First-principles data

Be₂P₂O₇ in C2; r2SCAN+rVV10; cell volume V (Z = 2) 255.6 Å³
YTaCl₈ in P2; PBE+D3(BJ); cell volume V 279.3 Å³; number of atoms in the cell 10
LiBO₂ in Pnma; r2SCAN+rVV10; cell volume V (Z = 4) 148.8 Å³
KRhS₂ in P3̄m1; HSE06; cell volume V 80.29 Å³; number of atoms in the cell 4; volume per atom 20.07 Å³
CdHg₃ZnS₅ in R3m; r2SCAN; cell volume V (hexagonal axes) 736.5 Å³; number of formula units Z 3
Cu2Ga2O5 in R3m; PBEsol; cell volume V (hexagonal axes) 290.9 Å³; number of atoms in the cell 27
PrAsTe in Pnma; r2SCAN; cell volume V (Z = 4) 331.2 Å³; volume per atom 27.60 Å³
NaLiHgTe2 in P-4m2; PBEsol; cell volume V 150.7 Å³; number of atoms in the cell 5
GaAl₃Sb₄ in I4̄2m; LDA; cell volume V 913.9 Å³; number of formula units Z 4
Mn₂FeSi in F4̄3m; SevenNet-l3i5 (machine-learned potential); cell volume V (Z = 4) 178.1 Å³
Sr₂CaGaN₃ in P4/mmm; PBEsol; cell volume V (7 atoms) 125.8 Å³
CsCuPd3Se4 in P3m1; r2SCAN+rVV10; cell volume V 274.9 Å³; number of atoms in the cell 9
Li₂CdGeSe₄ in Pmn2₁; r2SCAN+rVV10; cell volume V (16 atoms) 389.3 Å³
HfZrO₄ in Pm; r2SCAN; cell volume V 67.68 Å³; number of atoms in the cell 6
Ba₂TiSnO₆ in Fm3̄m; r2SCANh; cell volume V 531.2 Å³; number of formula units Z 4
TaPd₆Zn in P4/mmm; PET-OMat-S (machine-learned potential); cell volume V 122.2 Å³; number of formula units Z 1
NiNb₂O₆ in P321; r2SCAN+U; cell volume V 297.0 Å³; number of formula units Z 3
TlIO3 in R3m; PBEsol; cell volume V (hexagonal axes) 265.1 Å³; number of atoms in the cell 15; volume per atom 17.68 Å³
BaHf₃TiV₇O₂₄ in P1; HSE06; cell volume V 518.8 Å³; number of formula units Z 1; volume per atom 14.41 Å³
Ag₃BiS₄ in I4̄2m; PBEsol; cell volume V (16 atoms) 383.7 Å³; volume per atom 23.98 Å³
ZrCuSiAs in P4/nmm; SevenNet-l3i5 (machine-learned potential); cell volume V 130.9 Å³; number of atoms in the cell 8
Pt5GeSb in P4/mmm; r2SCAN; cell volume V (Z = 1) 118.6 Å³; volume per atom 16.94 Å³
cubic BaF2 in Fm-3m; PBEsol; cell volume V 234.2 Å³; number of atoms in the cell 12
Mn₃SO₆ in R3; MACE-MPA-0 (machine-learned potential); cell volume V (hexagonal axes) 318.6 Å³; number of formula units Z 3